When the TaB2–GaAs(110) interface is calculated with r2SCAN with HSE06 band edges (remark: this method failed a lab check: a barrier's change between two contacts on one III–V crystal; this method failed a lab check: a barrier's change between two nitrides or other such compounds on Si or Ge), the Φ_Bn is 0.31 eV and the Φ_Bp is 0.92 eV.